Calculated properties

| compound | space group | functional | result |
|---|---|---|---|
| CsK2Ag2Cl7 | I4/mmm, no. 139 | r²SCAN+rVV10 | 5p orbital population per Cs atom (occupied states) 6.0; occupied Cs 5p band center relative to the Fermi level -6.82 eV; 3p orbital population per K atom (occupied states) 6.0; occupied K 3p band center relative to the Fermi level -12.38 eV; 4d orbital population per Ag atom (occupied states) 9.5; occupied Ag 4d band center relative to the Fermi level -3.60 eV |
| Hf3Pd12Zn | P4/mmm | r²SCAN | 5d orbital population per Hf atom (occupied states) 2.7; occupied Hf 5d band center relative to the Fermi level -3.22 eV; 4d orbital population per Pd atom (occupied states) 9.3; occupied Pd 4d band center relative to the Fermi level -3.00 eV; 3d orbital population per Zn atom (occupied states) 10; occupied Zn 3d band center relative to the Fermi level -6.81 eV |
| CsKCeF6 | P-31c, no. 163 | r²SCAN | 4f orbital population per Ce atom (occupied states) 0.8; VBM-referenced center of mass of the occupied Ce 4f partial DOS -0.62 eV; 2p orbital population per F atom (occupied states) 5.5; VBM-referenced center of mass of the occupied F 2p partial DOS -0.77 eV |
| Sc5Se6 | C2/m, no. 12 | r²SCAN | 3d orbital population per Sc atom (occupied states) 1.8; 4p orbital population per Se atom (occupied states) 4.7; occupied Se 4p band center relative to the Fermi level -4.57 eV |
| Sr3Fe2GaO9 | P-3m1, no. 164 | r²SCAN+U | 3d orbital population per Fe atom (occupied states) 5.6; occupied Fe 3d band center relative to the Fermi level -5.78 eV; 4s orbital population per Ga atom (occupied states) 0.4; occupied Ga 4s band center relative to the Fermi level -6.73 eV; 4p orbital population per Ga atom (occupied states) 0.7; occupied Ga 4p band center relative to the Fermi level -4.24 eV |
| Ag3NiCl6 | R-3, no. 148 | r²SCAN+U | 4d orbital population per Ag atom (occupied states) 9.8; occupied Ag 4d band center relative to the Fermi level -2.33 eV; 3d orbital population per Ni atom (occupied states) 8.3; occupied Ni 3d band center relative to the Fermi level -3.87 eV; 3p orbital population per Cl atom (occupied states) 5.6; occupied Cl 3p band center relative to the Fermi level -2.82 eV |
| silver ferricyanide | P-31m, no. 162 | r²SCAN | 2p orbital population per N atom (occupied states) 3.7; VBM-referenced center of mass of the occupied N 2p partial DOS -3.72 eV |
| La2Zn2Ga | C2/m | r²SCAN | 5d orbital population per La atom (occupied states) 2.4; occupied La 5d band center relative to the Fermi level -1.68 eV; 4f orbital population per La atom (occupied states) 0.1; occupied La 4f band center relative to the Fermi level -1.13 eV; 3d orbital population per Zn atom (occupied states) 9.9; occupied Zn 3d band center relative to the Fermi level -7.25 eV |
| Y2MgPd4Ga3 | P-4m2, no. 115 | r²SCAN | 4d orbital population per Y atom (occupied states) 1.9; occupied Y 4d band center relative to the Fermi level -2.43 eV; 4d orbital population per Pd atom (occupied states) 9.3; occupied Pd 4d band center relative to the Fermi level -3.58 eV; 4s orbital population per Ga atom (occupied states) 1.3; occupied Ga 4s band center relative to the Fermi level -6.80 eV |
| Ni2InO4 | Fd-3m, no. 227 | r²SCAN+U | 2p orbital population per O atom (occupied states) 5.0; occupied O 2p band center relative to the Fermi level -3.47 eV |
| Ru2Ir3 | P21/m, no. 11 | r²SCAN | 4d orbital population per Ru atom (occupied states) 7.2; occupied Ru 4d band center relative to the Fermi level -3.52 eV; 5d orbital population per Ir atom (occupied states) 7.8; occupied Ir 5d band center relative to the Fermi level -4.16 eV |
| Pd5ZnAl2 | Pbam, no. 55 | r²SCAN | 4d orbital population per Pd atom (occupied states) 9.4; occupied Pd 4d band center relative to the Fermi level -3.36 eV; 3d orbital population per Zn atom (occupied states) 10; occupied Zn 3d band center relative to the Fermi level -7.40 eV; 3p orbital population per Al atom (occupied states) 2.0; occupied Al 3p band center relative to the Fermi level -4.25 eV |